DFT results

Compound, Symmetry, Theory, Result
cubic SnSe2O6, Pa-3, r2SCAN meta-GGA, unit cell volume (Z = 4) 557.7 Å³
monoclinic Gd2Mn2Ni5Cu3, P2/m, r2SCAN meta-GGA, unit cell volume 173.6 Å³; number of formula units Z 1
orthorhombic ScInSnAl, Pmmm, PET-MAD-S 1.6 (machine-learned potential), unit cell volume (Z = 1) 83.88 Å³
Mo2WAl, P4/mmm, optB88-vdW, unit cell volume 62.69 Å³; number of atoms in the cell 4
Ca2Au3ZnSi4, P-4m2, r2SCAN meta-GGA, unit cell volume 185.4 Å³; number of formula units Z 1
tetragonal Li2PbAl, P4/mmm, SCAN, unit cell volume (Z = 1) 74.25 Å³; volume per atom 18.56 Å³
tetragonal TiNi6Pb, P4/mmm, BLYP, unit cell volume (Z = 1) 108.3 Å³; volume per atom 13.53 Å³
orthorhombic HfTiGe, Fmmm, PET-OMat-S (machine-learned potential), unit cell volume (Z = 8) 425.8 Å³